Ga4AlAs3Sb2 (Imm2) (+1.5% biaxial strain in the (100) plane) was studied in SevenNet-0+D3(BJ) (machine-learned potential), where its volume equals 25.4 Å³/atom.

Ca2NiRh (No. 160) was studied in r2SCAN + SOC, where its orbital moments (spins along c, Ni) equals 0.012 μB, its orbital moments (spins along c, Rh) equals 0.011 μB, its orbital moments (spins along a, Ni) equals 0.017 μB and its orbital moments (spins along a, Rh) equals 0.023 μB.